Calculated properties

MgZnSi$_2$Sb$_3$P in P1, No. 1 by HSE → average distance between Sb and its 4 nearest neighbours 2.654 angstrom